tetragonal Ce₂Hf₂O₅S₂ (space group No. 139) by r2SCAN shifted to the HSE06 gap => computed blueshift of the absorption onset from the bandgap 0.00 eV, direct absorption onset at α = 10 μm⁻¹ 5.26 eV, α at 589 nm (direct transitions only) 0.00 per μm, ideal solar cell efficiency for a 0.5 μm thick absorber with direct absorption only 11.5 %